Calculated properties

Formula  Symmetry  Theory  Electrical resistivity at 300 K [uOhm cm]
BaZnSi  P6₃/mmc, #194  r²SCAN  60.2